Computed values

According to DFT (r2SCAN), Ba3Au2Al9 (Immm) has an elastic constant C<sub>44</sub> of 30.1 GPa, an elastic constant C<sub>55</sub> of 43.8 GPa and an elastic constant C<sub>66</sub> of 35.7 GPa.

At the r2SCAN+rVV10 level, ordered Zr<sub>0.5</sub>Ti<sub>0.5</sub>Te<sub>2</sub> (C2/m) shows an elastic constant C<sub>11</sub> of 40.5 GPa, an elastic constant C<sub>12</sub> of 10.3 GPa, an elastic constant C<sub>13</sub> of 20.0 GPa, an elastic constant C<sub>22</sub> of 78.7 GPa, an elastic constant C<sub>23</sub> of 21.2 GPa and an elastic constant C<sub>33</sub> of 58.1 GPa.